Computed values

Formula & Symmetry & System & Theory & Result \\
\hline
HfZrAl & P6_3/mmc, hexagonal & - & r²SCAN & energy above hull (E_hull) 46 meV per atom; cohesive energy 5.56 eV/atom; D(E_F) 0.86 per eV per atom; band value of the electronic specific heat coefficient 6.06 mJ/(mol K²); density 8.15 g cm⁻³; ΔH_f (incl. SOC) -0.344 eV/atom \\
MnPd8As2 & Cm, monoclinic & - & r²SCAN & energy above hull (E_hull) 66 meV per atom; cohesive energy 4.15 eV/atom; D(E_F) 0.39 per eV per atom; band value of the electronic specific heat coefficient 10.1 mJ/(mol K²); density 10.31 g cm⁻³ \\
Sr2Ni2As2N & C2/m, monoclinic & -1% uniaxial strain parallel to [001] & PBEsol+DMFT & Sommerfeld coefficient 10.948 mJ/(mol K²) \\
ordered Zr0.5Ti0.5Co & Fm-3m, cubic & (111) in-plane biaxial strain of -2.4%, no out-of-plane cell relaxation & PBEsol+DMFT & Sommerfeld coefficient 9.254 mJ/(mol K²) \\